Task: estimate the DFT (PBEsol) result for monoclinic Ag$_3$Cu$_4$ in No. 8.
Answer: volume of the conventional unit cell 191.5 Å³ and number of atoms in the cell 14

Task: estimate the GFN1-xTB (tight binding) result for B20 CoSi in No. 198.
Answer: volume of the conventional unit cell (Z = 4) 91.93 Å³ and volume per atom 11.49 Å³

Task: estimate the r2SCAN meta-GGA result for tetragonal Fr$_2$CuF$_8$ in No. 139.
Answer: volume of the conventional unit cell 399.7 Å³ and number of formula units Z 2

Task: estimate the PET-OMAD-S (machine-learned potential) result for orthorhombic Cd$_2$ZnS$_2$Se in No. 44.
Answer: volume of the conventional unit cell 286.1 Å³ and number of formula units Z 2

Task: estimate the DFT-LDA result for hexagonal B$_2$NSb in No. 187.
Answer: volume of the conventional unit cell 58.03 Å³ and number of formula units Z 1

Task: estimate the optB88-vdW result for tetragonal Rh$_2$CuAl$_3$ in No. 123.
Answer: volume of the conventional unit cell 82.18 Å³, number of formula units Z 1 and volume per atom 13.70 Å³

Task: estimate the HSE06 hybrid DFT result for orthorhombic NbGe$_2$ in No. 70.
Answer: volume of the conventional unit cell 387.2 Å³ and number of formula units Z 8

Q: What does r2SCAN+U give for orthorhombic Cr$_2$NbO$_6$ in No. 60?
A: The volume of the conventional unit cell is 368.6 Å³, the number of atoms in the cell is 36 and the volume per atom is 10.24 Å³.

Task: estimate the r2SCAN+rVV10 result for rhombohedral Rb$_7$InTe$_4$ in No. 166.
Answer: volume of the conventional unit cell (hexagonal axes, 72 atoms) 3524 Å³

Q: What does MACE-MPA-0 (machine-learned potential) give for tetragonal ZrIn$_2$ in No. 141?
A: The volume of the conventional unit cell (24 atoms) is 540.7 Å³ and the volume per atom is 22.53 Å³.

Q: What does r2SCAN+rVV10 give for AcBi3S6 in P21/m?
A: The volume of the conventional unit cell is 508.4 Å³ and the number of atoms in the cell is 20.

Q: What does r2SCAN meta-GGA give for orthorhombic Ca$_2$MnO$_4$ in No. 55?
A: The volume of the conventional unit cell (Z = 2) is 163.7 Å³ and the volume per atom is 11.69 Å³.

Task: estimate the r2SCAN+rVV10 result for monoclinic Sn$_2$CdO$_3$ in No. 11 (remark: doubtful: two programs disagree under rev-vdW-DF2).
Answer: volume of the conventional unit cell (Z = 2) 206.5 Å³ and volume per atom 17.21 Å³

Q: What does r2SCAN meta-GGA give for CdZn3S3Te in Cm?
A: The volume of the conventional unit cell is 369.0 Å³, the number of formula units Z is 2 and the volume per atom is 23.06 Å³.

Task: estimate the DFT-LDA result for beta-LiAl in Fd-3m.
Answer: volume of the conventional unit cell (16 atoms) 245.2 Å³

Task: estimate the optB88-vdW result for fcc Pd.
Answer: volume of the conventional unit cell (4 atoms) 61.85 Å³